Simulation summary

| Formula | Space group | Functional | Result |
|---|---|---|---|
| hexagonal copper molybdenum nitride (CuMo2N3) | P-6m2 | DFT-r2SCAN | cell volume V 63.96 Å³; number of formula units Z 1 |
| tetragonal barium palladium telluride (BaPdTe) | I41md | DFT-r2SCAN | cell volume V (12 atoms) 355.0 Å³; volume per atom 29.59 Å³ |